Calculated properties

AlCr₃N₂ (space group P6₃/mmc, hexagonal) was studied in PBEsol+SOC (remark: another spin order may be lower), where its net magnetic moment equals 5.02 μB/formula unit.